{"compound": "Pd₅Cu", "space_group": "C2/m", "method": "r²SCAN", "Pd 4d contribution to N(EF) in states per eV per Pd atom": 1.22, "Cu 3d contribution to N(EF) in states per eV per Cu atom": 0.37}